Ag7Au [Fm-3m] | r2SCAN | energy above hull: 1 meV/atom | cohesive energy: 2.97 eV/atom | states at Fermi level: 0.24 per eV per atom | unenhanced Sommerfeld coefficient: 4.64 mJ/(mol K²) | density: 11.42 g/cm³ | formation energy with spin-orbit coupling: -0.031 eV/atom
Sr2Ag5Al5 [Pmmm] | r2SCAN, harmonic | ratio of the lowest phonon gap's upper edge to its lower (1 if there is no gap) by r2SCAN: 1.05 | zero-point energy by r2SCAN: 27.8 meV per atom | vibrational entropy at 298 K by r2SCAN: 442 J/(mol K)
intermetallic LaAgZnGa$_2$ [I$\bar{4}$m2] | r2SCAN | energy above hull: 16 meV/atom | cohesive energy: 3.32 eV/atom | states at Fermi level: 0.35 per eV per atom | unenhanced Sommerfeld coefficient: 4.15 mJ/(mol K²) | density: 7.38 g/cm³
B$_2$BiCa$_2$Rh$_5$ [P4/mbm] | r2SCAN | energy above hull: 51 meV/atom | cohesive energy: 5.17 eV/atom | states at Fermi level: 0.41 per eV per atom | unenhanced Sommerfeld coefficient: 9.8 mJ/(mol K²) | density: 9.06 g/cm³ | formation energy with spin-orbit coupling: -0.544 eV/atom
intermetallic NdPdGa [Pnma] | r2SCAN | energy above hull: 0.0 meV/atom | states at Fermi level: 0.57 per eV per atom | unenhanced Sommerfeld coefficient: 4.02 mJ/(mol K²) | density: 8.50 g/cm³
intermetallic CoSn$_8$ [P$\bar{6}$2m] | PBEsol+DMFT | electronic heat capacity coefficient γ: 13.545 mJ/(mol K²)
intermetallic Co$_3$Ni$_4$ [R3], +3% shear strain between [1-100] and [0001] | PBEsol+DMFT | electronic heat capacity coefficient γ: 130.20 mJ/(mol K²)
intermetallic Ta$_{14}$WFe [Cmmm] | r2SCAN | energy above hull: 43 meV/atom | cohesive energy: 7.74 eV/atom | states at Fermi level: 1.01 per eV per atom | unenhanced Sommerfeld coefficient: 38.2 mJ/(mol K²) | density: 16.48 g/cm³ | formation energy with spin-orbit coupling: 0.008 eV/atom